DFT results

## ferrous hydroxychloride (Fe₂(OH)₃Cl) (P1̄, No. 2)
r2SCAN results
ρ_calc: 3.26 g cm⁻³
energy above the convex hull of competing phases: 34 meV per atom
cohesive energy per atom: 4.07 eV atom⁻¹

## Mn₃O₁₀P₂ (P1̄, No. 2)
r²SCAN+U results
ρ_calc: 3.83 g cm⁻³